DFT results

| formula | space group | method | net moment [μB/formula unit] |
|---|---|---|---|
| RbAsSe₂ | Cc, No. 9 | r²SCAN+rVV10 | 0.00 |